Computed values

* VAu4 (space group C2/m): r²SCAN distance from gold to the closest atom in its first coordination shell 2.824 Å, longest Au–neighbour distance in the first coordination sphere 3.021 Å